Calculated properties

At the DFT-PBEsol level, tetragonal AlMn$_2$ErAs in I4mm shows a unit-cell volume of 162.6 Å³, a number of formula units Z of 2 and a volume per atom of 16.26 Å³.
At the r²SCAN+D3(BJ) level, VMo3Te5S3 in Pm shows a unit cell volume of 268.9 Å³ and a number of formula units Z of 1.
According to PBE+D3(BJ), cubic HfSe$_2$ in Fm$\bar{3}$m has a volume of the conventional unit cell (Z = 4) of 274.0 Å³ and a volume per atom of 22.83 Å³.
At the PET-OMAD-S (machine-learned potential) level, rhombohedral Pb$_7$STe$_6$ in R$\bar{3}$m shows a cell volume (hexagonal axes) of 1354 Å³, a number of formula units Z of 3 and a volume per atom of 32.23 Å³.
According to r²SCAN+rVV10, Sn3Ge5S4Se4 in Pm has a unit cell volume of 379.1 Å³ and a number of atoms in the cell of 16.
At the PET-MAD-S 1.6 (machine-learned potential) level, tetragonal WHfO$_5$ in I4mm shows a unit-cell volume of 267.3 Å³ and a number of atoms in the cell of 14.
At the DFT-PBE level, monoclinic Mn$_2$Li$_{10}$O$_7$ in C2 shows a cell volume (Z = 2) of 362.5 Å³.
At the DFT-PBEsol level, rhombohedral Ga$_2$In$_2$SbAs$_3$ in R3m shows a conventional cell volume (hexagonal axes) of 645.7 Å³ and a number of atoms in the cell of 24.